When Ba2LuS3Br (P4/nmm) is calculated with hybrid DFT (HSE06), the theoretical minimum vertical gap between the valence and conduction bands is 3.56 eV and the theoretical E_g (with SOC) is 3.31 eV.
When CsIn2Sn2Cl7 (Imm2) is calculated with r²SCAN+rVV10, the theoretical minimum vertical gap between the valence and conduction bands is 1.86 eV and the theoretical E_g (with SOC) is 1.73 eV.
When TiRuIrAl (F-43m) is calculated with DFT (r2SCAN), the theoretical minimum vertical gap between the valence and conduction bands is 0.52 eV.
We ran hybrid DFT (HSE06) on RbBeAmF6 (P21/m) and found that its theoretical minimum vertical gap between the valence and conduction bands is 3.82 eV.
We ran r²SCAN+U+rVV10 on Cu3O2(O2) (P-1) and found that its theoretical minimum vertical gap between the valence and conduction bands is 1.34 eV.
When CuTeSeCl (P21/c) is calculated with hybrid DFT (HSE06), the theoretical minimum vertical gap between the valence and conduction bands is 1.88 eV, the theoretical E_g (with SOC) is 1.70 eV and the theoretical SOC-corrected minimum direct gap is 1.85 eV.
When FeV2O6 (C2/c) is calculated with hybrid DFT (HSE06), the theoretical minimum vertical gap between the valence and conduction bands is 1.89 eV.
We ran hybrid DFT (HSE06) on corderoite (Hg3S2Cl2) and found that its theoretical minimum vertical gap between the valence and conduction bands is 3.15 eV and its theoretical E_g (with SOC) is 3.12 eV. In experiments on it, the optical gap is 3.2 eV and the band gap is 2.56 eV (indirect).
When CeTaN2S (P4mm) is calculated with hybrid DFT (HSE06), the theoretical minimum vertical gap between the valence and conduction bands is 1.09 eV.
When Mg2CdV2O8 (Cmce) is calculated with hybrid DFT (HSE06), the theoretical minimum vertical gap between the valence and conduction bands is 4.69 eV.
We ran hybrid DFT (HSE06) on Nd4Al2O9 (P21/c) (remark: 4f levels left out) and found that its theoretical minimum vertical gap between the valence and conduction bands is 5.60 eV and its theoretical E_g (with SOC) is 5.59 eV.
When Mg3HgS4 (P-43m) is calculated with DFT (r2SCAN), the theoretical minimum vertical gap between the valence and conduction bands is 2.40 eV and the theoretical E_g (with SOC) is 2.38 eV.
When Pb12Bi2Se15 (R-3m) is calculated with hybrid DFT (HSE06), the theoretical minimum vertical gap between the valence and conduction bands is 0.65 eV.
We ran hybrid DFT (HSE06) on CuBeGaSe3 (Cm) and found that its theoretical minimum vertical gap between the valence and conduction bands is 1.79 eV, its crystallographic density D_x is 5.16 g cm⁻³ and its decomposition energy (negative if stable) is 28 meV/atom.
We ran hybrid DFT (HSE06) on CrTiWO6 (P42nm) and found that its theoretical minimum vertical gap between the valence and conduction bands is 1.10 eV.
When MgSeF6 (P21/c) is calculated with hybrid DFT (HSE06), the theoretical minimum vertical gap between the valence and conduction bands is 6.03 eV and the theoretical E_g (with SOC) is 5.87 eV.